| Formula | Space group | Functional | Remark | Result |
|---|---|---|---|---|
| lead iron tantalate (Pb₂FeTaO₆) | Pmm2 | DFT-r2SCAN | not the ground state | unit cell volume 131.6 Å³; number of formula units Z 1 |
| U₂Sb₂BiAs | P4̄m2 | PET-OMat-S (machine-learned potential) | - | volume of the conventional unit cell (Z = 1) 158.6 Å³ |
| Ti | Im-3m | MEAM (force field) | - | conventional cell volume 35.29 Å³; number of atoms in the cell 2; volume per atom 17.65 Å³ |
| SnCs₂Te₃O₁₂ | R3̄m | DFT-r2SCAN | - | volume of the conventional unit cell (hexagonal axes, Z = 3) 811.1 Å³ |
| Au4Ag3 | I4/mmm | DFT-PBEsol | - | cell volume V 235.4 Å³; number of atoms in the cell 14 |
| LaCuTa2O7Cl | P4/mmm | DFT-r2SCAN | - | unit-cell volume 175.6 Å³; number of atoms in the cell 12; volume per atom 14.63 Å³ |
| ZnTe | C2/m | rVV10 | - | unit-cell volume (8 atoms) 230.6 Å³ |
| InCuNi | F4̄3m | DFT-HSE06 | - | cell volume (12 atoms) 199.7 Å³ |
| Ba₂O₂F₂ | P2₁/c | DFT-r2SCAN | - | unit-cell volume 225.6 Å³; number of formula units Z 2 |
| scandium aluminate (ScAlO₃) | C2/m | r2SCAN+rVV10 | - | unit-cell volume 223.0 Å³; number of formula units Z 4 |
| Ti₄AsN₃ | P6₃/mmc | DFT-r2SCAN | - | cell volume V (Z = 2) 177.0 Å³; volume per atom 11.06 Å³ |
| GaV₅Si₂ | I4/mcm | DFT-r2SCAN | - | unit-cell volume 425.3 Å³; number of formula units Z 4; volume per atom 13.29 Å³ |
| Cd₂Ag₃AsO₆ | C2/m | DFT-PBEsol | - | cell volume V (24 atoms) 334.6 Å³; volume per atom 13.94 Å³ |
| Ti₂ZrNbN₄ | P4/mmm | DFT-r2SCAN | - | cell volume V 84.43 Å³; number of atoms in the cell 8 |
| Pt2TaTe6 | C2/m | rev-vdW-DF2 | - | cell volume (Z = 2) 483.5 Å³ |
| europium(II) phosphate (Eu₃(PO₄)₂) | R3̄m | DFT-r2SCAN | - | volume of the unit cell (hexagonal axes, 39 atoms) 497.2 Å³ |